First-principles data

We ran r2SCAN on Ta2Nb3W3 (space group Immm) and found that its imaginary part of the dielectric constant due to interband transitions at 3 eV is 19 and its imaginary part of the dielectric constant due to interband transitions at 5 eV is 22.

When Ta3Ni2Ga (space group C2/m) is calculated with r2SCAN, the energy relative to competing phases is 0 meV per atom and the electronic density of states at the Fermi level N(E_F) is 0.69 per eV per atom.